According to r²SCAN, CsCl-type MnZn (transition: Néel) has an energy of the spin-disordered state relative to the magnetically ordered state of 113 meV per spin, a fraction of the local moment magnitude retained in the spin-disordered state of 99 % and a pressure of the spin-disordered paramagnetic state relative to the magnetically ordered state of 1.6 GPa.